Simulation summary

Q: What does DFT-LDA give for Ta2CSi (Pmm2)?
A: The formation enthalpy is -0.19 eV/atom.

Task: estimate the MACE-MPA-0 (machine-learned potential) result for Hf<sub>3</sub>ZrO<sub>8</sub> (hafnium zirconium oxide) (P1, #1).
Answer: formation enthalpy -3.66 eV/atom

Q: What does GGA-PBE give for CaRhP (calcium rhodium phosphide) (Pnma, #62)?
A: The formation enthalpy is -0.96 eV/atom.

Q: What does r2SCAN+rVV10 give for In<sub>2</sub>SbTe (P4/mmm, #123)?
A: The formation enthalpy is -0.25 eV/atom.

Task: estimate the GGA-PBEsol result for intermetallic Ni<sub>3</sub>Rh<sub>5</sub>Pt (Imm2, #44).
Answer: formation enthalpy 0.02 eV/atom

Task: estimate the r2SCAN+rVV10 result for Ca<sub>3</sub>La<sub>8</sub>N<sub>9</sub>H<sub>2</sub> (C2/m, #12).
Answer: formation enthalpy -1.37 eV/atom

Task: estimate the r²SCAN result for Ti<sub>4</sub>O<sub>5</sub> (titanium oxide) (I4/m, #87).
Answer: formation enthalpy -2.95 eV/atom

Q: What does r²SCAN give for Li<sub>2</sub>B<sub>2</sub>TeSe<sub>3</sub> (C2, #5)?
A: The formation enthalpy is -0.56 eV/atom.

Task: estimate the GGA-PBEsol result for MgCuIn (P63/mmc).
Answer: formation enthalpy -0.06 eV/atom

Q: What does r²SCAN give for Y2ZrO5 (C2/m)?
A: The formation enthalpy is -3.80 eV/atom.

Task: estimate the HSE result for Be<sub>3</sub>(SO<sub>4</sub>)<sub>2</sub>Cl<sub>2</sub> (I-4, #82).
Answer: formation enthalpy -1.81 eV/atom

Q: What does LDA+SOC give for MgCu2-type YPt<sub>2</sub> (remark: doubtful: it includes the strain energy of another functional's geometry)?
A: The formation enthalpy is -1.10 eV/atom.